Compound, Symmetry, Theory, Remark, Result
(1 0 0) B1 magnesium monosulfide surface, -, band alignment in G0W0 (on r²SCAN's bands), -, surface ionisation energy by G0W0 6.80 eV; surface electron affinity by G0W0 at the most stable face 1.94 eV
(10-110) Ba4SnS5 surface, "R-3m, rhombohedral", band alignment in G0W0 (on r²SCAN's bands), the crystal distorts in a learned potential, surface ionisation energy by G0W0 4.74 eV; surface electron affinity by G0W0 2.35 eV